Within r²SCAN, SrMgAu5 [I-4m2] is found to have a number of electrons in occupied 5d states per Au atom of 9.8 and an occupied Au 5d band centre relative to EF of -4.47 eV. Within HISS, LaNi2Si [R-3m] is found to have a Fermi-surface average of vF of 6.148 10⁵ m/s. Hf3Ti3Au2 [Pmma] ((2+2) SL) was studied in PET-OMat-S (machine-learned potential), where its formation energy from the elements equals -0.26 eV atom⁻¹. CoRh3Bi4S4 [R3] was studied in HSE06, where its mean atomic volume equals 18.8 Å^3/atom. Within r²SCAN, a (10-1) slab of LaZnB5O10 (lanthanum zinc pentaborate) [P21/c] (outermost layer O, subsurface B (out of BO2), 2 O (out of BO2) and O, from the bulk band edges) is found to have a surface EA of 2.12 eV. Within PET-MAD, on structures that it relaxed and DFT didn't, the (001) surface of Zr2Nb2C3 [C2/m] (remark: on (001), with the saddle 0.78 eV below the gas) is found to have an Ea(H2O(g) dissociative adsorption, MLIP//MLIP) of 0.00 eV. Within r2SCAN+rVV10, Na2CuSnSe4 [I-4] is found to have a me* of 1.90 m_e. Within r2SCAN + spin-orbit coupling, Rb2LiAlBi2 [Ibam] (remark: The undoped crystal's own electrons and holes change the coefficient by 10 μV/K or more up to 10¹⁸ per cm³ at 600 K and up to 10¹⁹ at 900 K, and the second set's often at heavier doping and lower temperature too. Those values hang on the gap, and on giving electrons and holes the same relaxation time. r2SCAN usually makes a gap too narrow. HSE06 gives these bands a gap of 0.55 eV) is found to have an undoped a-axis Seebeck coefficient at 300 K of -353 μV K⁻¹ and a Sb (undoped, 900 K) of -402 μV K⁻¹. Within LDA, Ca replacing Rb (Ca_Rb) in RbBaBr3 [Pmmn] (substituted fraction x = 1/6) (remark: doubtful: it includes the strain energy of another functional's geometry) is found to have a substitution energy of 1.02 eV. CuHg2GaS4 [I-4] was studied in r²SCAN, where its bulk-to-shear modulus ratio equals 2.92, its longitudinal wave velocity equals 4.04 km s⁻¹, its transverse elastic wave velocity vt equals 1.96 km s⁻¹, its mean acoustic wave velocity equals 2.20 km s⁻¹, its θ_Debye equals 234 K and its amorphous limit of the lattice thermal conductivity equals 0.56 W/mK. Sc3InB2N6 [Amm2] was studied in GGA-PBEsol, where its density of states N(E) averaged over approximately EF ± 0.4 eV equals 0.106 states/eV per atom. VMnFe4Si2 [R-3m] was studied in r²SCAN, where its average interband dielectric loss factor ε″ over the 800–2500 nm band equals 19.